* SrTiTeO6 (P312), electrons: r²SCAN+SOC S at carrier concentration 1e+18 cm⁻³ and T = 600 K -609 μV K⁻¹, S at carrier concentration 1e+19 cm⁻³ and T = 600 K -412 μV K⁻¹, S at carrier concentration 1e+20 cm⁻³ and T = 600 K -223 μV K⁻¹, S at carrier concentration 1e+21 cm⁻³ and T = 600 K -73 μV K⁻¹
* Th3Sb4 (I-43d), holes: r²SCAN+SOC (remark: The undoped crystal's own electrons and holes change the coefficient by 10 μV/K or more up to 10¹⁹ per cm³ at 300 K, up to 10²⁰ at 600 K and up to 10²⁰ at 900 K, and the second set's often at heavier doping and lower temperature too. Those values hang on the gap, and on giving electrons and holes the same relaxation time. r2SCAN usually makes a gap too narrow. HSE06 gives these bands a gap of 0.07 eV) S at carrier concentration 1e+18 cm⁻³ and T = 600 K 9 μV K⁻¹, S at carrier concentration 1e+19 cm⁻³ and T = 600 K 50 μV K⁻¹, S at carrier concentration 1e+20 cm⁻³ and T = 600 K 208 μV K⁻¹, S at carrier concentration 1e+21 cm⁻³ and T = 600 K 97 μV K⁻¹
* HfOSe (P213), holes: HSE06+SOC S at carrier concentration 1e+18 cm⁻³ and T = 600 K 610 μV K⁻¹, S at carrier concentration 1e+19 cm⁻³ and T = 600 K 412 μV K⁻¹, S at carrier concentration 1e+20 cm⁻³ and T = 600 K 221 μV K⁻¹, S at carrier concentration 1e+21 cm⁻³ and T = 600 K 77 μV K⁻¹
* Li3PrBi2 (P-3m1), conduction electrons: r²SCAN+SOC (remark: The undoped crystal's own electrons and holes change the coefficient by 10 μV/K or more up to 10²¹ per cm³ at 300 K, up to 10²¹ at 600 K and up to 10²¹ at 900 K, and the second set's often at heavier doping and lower temperature too. Those values hang on the overlap, and on giving electrons and holes the same relaxation time. r2SCAN can close a real gap. In the DFT code and without spin-orbit coupling, HSE06 gives these bands no gap) S at carrier concentration 1e+18 cm⁻³ and T = 600 K -21 μV K⁻¹, S at carrier concentration 1e+19 cm⁻³ and T = 600 K -22 μV K⁻¹, S at carrier concentration 1e+20 cm⁻³ and T = 600 K -30 μV K⁻¹, S at carrier concentration 1e+21 cm⁻³ and T = 600 K -56 μV K⁻¹
* lanthanum(III) hypophosphite (La(H2PO2)3) (P-1), conduction electrons: r²SCAN+SOC (remark: The electrons are so heavy that they may hop rather than move in bands, which the calculation assumes) S at carrier concentration 1e+18 cm⁻³ and T = 600 K -866 μV K⁻¹, S at carrier concentration 1e+19 cm⁻³ and T = 600 K -668 μV K⁻¹, S at carrier concentration 1e+20 cm⁻³ and T = 600 K -469 μV K⁻¹, S at carrier concentration 1e+21 cm⁻³ and T = 600 K -268 μV K⁻¹
* K2AgAs (Cmcm), conduction electrons: r²SCAN+SOC S at carrier concentration 1e+18 cm⁻³ and T = 600 K -512 μV K⁻¹, S at carrier concentration 1e+19 cm⁻³ and T = 600 K -316 μV K⁻¹, S at carrier concentration 1e+20 cm⁻³ and T = 600 K -145 μV K⁻¹, S at carrier concentration 1e+21 cm⁻³ and T = 600 K -67 μV K⁻¹
* AgSnAsTe3 (P21/m), holes: HSE06+SOC S at carrier concentration 1e+18 cm⁻³ and T = 600 K 272 μV K⁻¹, S at carrier concentration 1e+19 cm⁻³ and T = 600 K 421 μV K⁻¹, S at carrier concentration 1e+20 cm⁻³ and T = 600 K 236 μV K⁻¹, S at carrier concentration 1e+21 cm⁻³ and T = 600 K 67 μV K⁻¹
* K2PtH4 (P42/mnm), holes: HSE06+SOC (remark: The holes are so heavy that they may hop rather than move in bands, which the calculation assumes) S at carrier concentration 1e+18 cm⁻³ and T = 600 K 852 μV K⁻¹, S at carrier concentration 1e+19 cm⁻³ and T = 600 K 654 μV K⁻¹, S at carrier concentration 1e+20 cm⁻³ and T = 600 K 455 μV K⁻¹, S at carrier concentration 1e+21 cm⁻³ and T = 600 K 254 μV K⁻¹